Within r2SCAN+U+rVV10, ordered TiI0.5Cl2.5 (Amm2) is found to have a splitting between the top valence band and the next same-spin band of 0.73 eV.